First-principles data

| Compound | Symmetry | Method | Remark | Result |
|---|---|---|---|---|
| Ag₂Ga₂SSe₃ | No. 160 | r2SCAN+D3(BJ) | - | conventional cell volume (hexagonal axes) 538.6 Å³; number of formula units Z 3 |
| Rh₃Co | No. 221 | HSE06 | - | conventional cell volume (Z = 1) 53.14 Å³ |
| corundum-type titanium sesquioxide | No. 167 | GFN1-xTB (tight binding) | - | conventional cell volume (hexagonal axes, Z = 6) 284.0 Å³ |
| Sr₂Sc₂FeO₆ | No. 1 | PBE+U | - | conventional cell volume (Z = 2) 315.9 Å³ |
| LiHg₂InTe₄ | No. 121 | r2SCAN+rVV10 | - | conventional cell volume (Z = 2) 537.4 Å³; volume per atom 33.59 Å³ |
| rutile TiO2 | P42/mnm | revPBE+D3 | - | conventional cell volume 62.64 Å³; number of atoms in the cell 6; volume per atom 10.44 Å³ |
| rock-salt yttrium monocarbide | - | HSE06 | - | conventional cell volume (8 atoms) 130.8 Å³ |
| Au₇Pt | No. 225 | PBEsol | - | conventional cell volume (Z = 4) 534.8 Å³ |
| NbF₅ (niobium pentafluoride) | No. 12 | BLYP | it relaxed far from the starting structure | conventional cell volume (48 atoms) 3495 Å³; volume per atom 72.81 Å³ |
| Mg3Pt2In2 | R-3m | r2SCAN | - | conventional cell volume (hexagonal axes) 402.5 Å³; number of formula units Z 3 |
| Ta2TiVC4 | C2/m | PET-OMAD-S (machine-learned potential) | - | conventional cell volume (Z = 2) 162.4 Å³ |
| GdCu₂ | No. 74 | r2SCAN+rVV10 | - | conventional cell volume (Z = 4) 211.6 Å³; volume per atom 17.63 Å³ |